First-principles data

SnO2 (tin(IV) oxide) (P6_222, No. 180) by rigid-ion Morse (force field) => volume of the conventional unit cell 216.3 Å³, number of atoms in the cell 9, volume per atom 24.03 Å³
SnSi2O5 (Pnna, No. 52) by DFT-HSE06 => cell volume V 449.3 Å³, number of atoms in the cell 32